Calculated properties

With r2SCAN+rVV10 shifted to the HSE06 gap, we obtain for monoclinic C2H5O3Re (P21/c) a refractive index extrapolated to infinite wavelength of 1.85, a clamped-ion dielectric permittivity ε(∞) of 3.42, a RI at 589 nm of 1.89, a zero-frequency electronic birefringence Δn(0) of 0.091, a double refraction for 589 nm light of 0.099 and a ν_d of 31.
With r2SCAN shifted to the HSE06 gap, we obtain for orthorhombic Ba4BiSbO8 (Cmmm) a refractive index extrapolated to infinite wavelength of 2.07, a clamped-ion dielectric permittivity ε(∞) of 4.28, a RI at 589 nm of 2.14, a zero-frequency electronic birefringence Δn(0) of 0.043, a double refraction for 589 nm light of 0.033 and a ν_d of 18.
Calculations on NbO2 (I41/a) with r2SCAN shifted to the HSE06 gap yield a refractive index extrapolated to infinite wavelength of 3.04, a clamped-ion dielectric permittivity ε(∞) of 9.25, a RI at 589 nm of 3.52, a zero-frequency electronic birefringence Δn(0) of 0.276, a double refraction for 589 nm light of 0.180 and an optical absorption edge at 1 μm⁻¹ (direct transitions only) of 1.60 eV. Experiment gives NbO2 (low-temperature tetragonal, I41/a) an electronic permittivity of 7.4 (along c, 298 K, IR reflectance oscillator fit).
With r2SCAN+rVV10 shifted to the HSE06 gap, we obtain for orthorhombic C12H8N2O4S3 (P21212) a refractive index extrapolated to infinite wavelength of 2.02, a clamped-ion dielectric permittivity ε(∞) of 4.06, a RI at 589 nm of 2.14, a zero-frequency electronic birefringence Δn(0) of 0.271, a double refraction for 589 nm light of 0.336 and a ν_d of 7.9.
Calculations on monoclinic Lu2Hf2O7 (C2/m) with r2SCAN shifted to the HSE06 gap yield a refractive index extrapolated to infinite wavelength of 1.85, a clamped-ion dielectric permittivity ε(∞) of 3.42, a RI at 589 nm of 1.87, a zero-frequency electronic birefringence Δn(0) of 0.031, a double refraction for 589 nm light of 0.032 and a ν_d of 49.
With r2SCAN+rVV10 shifted to the HSE06 gap, we obtain for orthorhombic CsTlSn2F6 (Amm2) a refractive index extrapolated to infinite wavelength of 1.82, a clamped-ion dielectric permittivity ε(∞) of 3.29, a RI at 589 nm of 1.87, a zero-frequency electronic birefringence Δn(0) of 0.069, a double refraction for 589 nm light of 0.086 and a ν_d of 19.
With r2SCAN shifted to the HSE06 gap, we obtain for orthorhombic CsLiTiS3 (Cmcm) a refractive index extrapolated to infinite wavelength of 2.36, a clamped-ion dielectric permittivity ε(∞) of 5.56, a RI at 589 nm of 2.64, a zero-frequency electronic birefringence Δn(0) of 0.206, a double refraction for 589 nm light of 0.402 and an optical absorption edge at 1 μm⁻¹ (direct transitions only) of 2.44 eV.
Calculations on tetragonal EuCuSF (P4/nmm) with r2SCAN shifted to the HSE06 gap yield a refractive index extrapolated to infinite wavelength of 2.37, a clamped-ion dielectric permittivity ε(∞) of 5.60, a RI at 589 nm of 2.56, a zero-frequency electronic birefringence Δn(0) of 0.140, a double refraction for 589 nm light of 0.213 and an optical absorption edge at 1 μm⁻¹ (direct transitions only) of 2.54 eV.